Calculated properties

AlGa₂N₃ (space group P3m1, #156) by PBEsol => volume of the conventional unit cell (Z = 2) 133.0 Å³, volume per atom 11.09 Å³
AlB2-type zirconium diboride by r²SCAN => volume of the conventional unit cell (3 atoms) 30.87 Å³